DFT results

formula & space group & case & experimental value & theory & remark & result \\
\hline
BaCuSi$_2$P$_3$ & P2$_1$/m, no. 11 & at 600 K & - & r²SCAN & - & κ$_{lat}$ (a axis) 0.92 W m-1 K-1; lattice contribution to the b-axis thermal conductivity 1.1 W m-1 K-1; lattice thermal conductivity along the c axis 0.63 W m-1 K-1 \\
MoO(PO4) & Pnma & - & MoO(PO4) (P4/n): density = 4.19 g/cm³ (single crystal, X-ray density, X-ray diffraction) & r²SCAN+U & - & shear modulus of elasticity 40.9 GPa; E 101 GPa; negative ratio of transverse to axial strain 0.23; mass density 3.83 g/cm3; bulk modulus B 49.8 GPa; universal anisotropy factor A$_U$ 2.3 \\
Mo$_5$Ge$_3$ & P6$_3$/mcm, no. 193 & on the r2SCAN structure & - & RPA & - & formation energy from the elements -0.1 eV atom⁻¹ \\
fcc Pt(100) grown on tetragonal MnGa(001), coincidence cell 2 & - & - & - & r²SCAN+rVV10 & - & W$_{sep}$ 5.10 J/m²; minimum interfacial distance 2.44 Å \\
Zr$_2$GaAl$_5$ & Pbam, no. 55 & - & - & r²SCAN & - & K$_0$ 111 GPa \\
V$_2$Ru$_3$Ir$_3$ & R-3m, no. 166 & 2 + 2 superlattice & - & r²SCAN & - & cell volume per atom 14 Å³/atom \\
AgTiF6 & C2/m & - & - & HSE & - & max. abs. magnetic moment per Ag atom (within atomic spheres) 0.67 μB \\
In$_4$SeS$_3$ & Pmn2$_1$, no. 31 & - & - & HSE06 + spin-orbit coupling & - & σ$_a$/τ (undoped, 900 K) 0.0015 ×10¹⁸ per Ω m s; σ$_b$/τ (undoped, 900 K) 0.0011 ×10¹⁸ per Ω m s; c-axis electrical conductivity per relaxation time σ/τ of the undoped material at 900 K 0.00045 ×10¹⁸ per Ω m s \\
AgRu(SO$_4$)$_2$(001) surface & C2/m, no. 12 & terminated by a half layer of Ag, with O beneath, from the bulk band edges & - & HSE & - & surface electron affinity 3.6 eV \\
Ag3NbF8 & C222 & - & - & r²SCAN+rVV10 shifted to the HSE06 gap & - & refractive index extrapolated to infinite wavelength 1.59; high-frequency dielectric constant 2.54; real refractive index (589 nm) 1.63; optical anisotropy Δn in the long-wavelength limit 0.074; birefringence value (Δn) at λ = 589 nm 0.103; Abbe coefficient 18 \\
SnSe$_2$ & R-3m, no. 166 & at 3 GPa & - & r²SCAN+rVV10 & - & lowest q = 0 optical phonon frequency ν$_{opt}$ (minus sign if imaginary) 113.2 1/cm \\
CaYInCl$_6$ & P-31c, no. 163 & - & - & r²SCAN+rVV10 & - & in-plane electron effective mass m*$_{ab}$ 2.0 mₑ; c-axis electron effective mass 1.2 mₑ \\
Ba3Gd2P4S16 & Pbcn & - & - & revPBE & - & site-resolved spin magnetic moment of Gd 6.90 μB \\
KNdPdO3 & C2/m & - & - & HSE & 4f levels left out & calculated E$_g$ 2.3 eV \\
Mg$_2$Pd$_2$Bi & P4/mbm, no. 127 & - & - & r²SCAN & - & ε$_2$^inter(3 eV) 8.5; ε$_2$^inter(5 eV) 6.0 \\
Tl3Ce2NpS6 & C2/m & - & - & r²SCAN+rVV10 & - & magnetization 0.21 T \\
Mn4FeRh5 & P4/mmm & - & - & r²SCAN & - & elastic constant C$_{11}$ 293 GPa; elastic constant C$_{12}$ 143 GPa; elastic constant C$_{13}$ 139 GPa; elastic constant C$_{33}$ 283 GPa; elastic constant C$_{44}$ 108 GPa; elastic constant C$_{66}$ 104 GPa \\
cubic HfN(100) grown on tetragonal BiOF(001) & - & - & - & r²SCAN+rVV10 & this method failed a lab check: work of separation & W$_{sep}$ 1.51 J/m² \\
Bi2Pt2O7 & Fd-3m & Cl on O's site, site 48f at 0.42 0.12 0.12 & - & HSE & further charges may be stable & ε(+/0) − E$_v$ 1.57 eV; E$_c$ − ε(+/0) 0.52 eV \\
LaTiNbO$_6$ & C2, no. 5 & - & - & r²SCAN & - & average electron effective mass 5.80 mₑ \\
Ca$_2$Ga$_4$SnGe & Cmmm, no. 65 & - & - & PET-OMAD-S (machine-learned potential) & - & Hill-averaged shear modulus G$_H$ 28.61 GPa; VRH-averaged elastic modulus E 72.40 GPa; Hill-averaged Poisson ratio 0.265; polycrystalline P-wave velocity 3.994 km s⁻¹; transverse sound velocity v$_t$ of the polycrystalline aggregate 2.257 km s⁻¹; Debye temperature (elastic) 273.8 K \\
Sr$_2$Bi$_2$O$_2$Se$_3$ & C2/m, no. 12 & $\mathrm{O_{Se}}$ center, site 4i at 0.37 0 0.29 & - & HSE & further charges may be stable & ε(2+/0) − E$_v$ 0.16 eV; E$_c$ − ε(2+/0) 1.53 eV; ε(0/2-) − E$_v$ 1.33 eV; E$_c$ − ε(0/2-) 0.36 eV \\
HfZrAl$_2$ & P4/mmm, no. 123 & - & - & r²SCAN & - & Zr NQCC (absolute value) 14.8 MHz; frequency of the uppermost Zr NQR line 4.43 MHz; main component V$_{zz}$ of the EFG tensor at Al -2.68 ×10²¹ V/m²; η of the EFG at Al 0.01; Al NQCC (absolute value) 9.51 MHz; frequency of the uppermost Al NQR line 2.85 MHz \\
Sr5Mn5O13 & P4/m & - & - & r²SCAN & - & largest site-resolved magnetic moment 3.09 μB; magnetization 0.00 T; energy of the lowest non-ferromagnetic order relative to the ferromagnetic state -36 meV per magnetic atom \\
Ag$_2$MgGeS$_4$ & Pmn2$_1$, no. 31 & - & - & r²SCAN & - & static dielectric constant 8 \\
YMg$_5$ & P6/mmm, no. 191 & - & - & r²SCAN & - & resistivity × MFP, worst axis 18.5 ×10⁻¹⁶ Ω m² \\
Co2Ta9Se6 & P-62m & - & - & r²SCAN & - & elastic constant C$_{11}$ 180 GPa; elastic constant C$_{12}$ 85.0 GPa; elastic constant C$_{13}$ 82.5 GPa; elastic constant C$_{33}$ 197 GPa; elastic constant C$_{44}$ 67.6 GPa \\
YNiPdIn & F-43m, no. 216 & - & - & r²SCAN & - & NN Ni–In separation 2.87 Å; NN Y–Ni separation 2.87 Å; NN Y–Pd separation 2.87 Å \\
Ag2AsSe5 & P1 & - & - & r²SCAN+rVV10 & - & cell volume per atom 27 Å³/atom \\
LiFeSe$_2$ & P3m1, no. 156 & - & - & r²SCAN+rVV10 & - & cell volume per atom 23 Å³/atom \\
BiAlO$_3$ & Pmc2$_1$, no. 26 & - & - & r²SCAN & - & cell volume per atom 12 Å³/atom \\
AgInBr$_4$ & P-42c, no. 112 & - & - & r²SCAN+rVV10 & - & main component V$_{zz}$ of the EFG tensor at Br 32.9 ×10²¹ V/m²; η of the EFG at Br 0.63; Br NQCC (absolute value) 246 MHz; frequency of the uppermost Br NQR line 131 MHz \\